We ran r2SCAN on monoclinic Ca$_2$IrGaO$_6$ (No. 12) (biaxially strained by +0.75% in the (010) plane) and found that its total magnetic moment per atom is 0.20 μB/atom.